First-principles data

bismuth ruthenium oxide pyrochlore | DFT (r2SCAN) | Debye sound velocity: 3.50 km s⁻¹ | max. P-wave velocity VP over all directions: 5.92 km s⁻¹ | min. single-crystal sound speed (all directions): 3.04 km s⁻¹ | polycrystalline acoustic impedance: 51.8 MRayl | amorphous limit of the lattice thermal conductivity at 300 K from the Cahill model: 1.08 W/m·K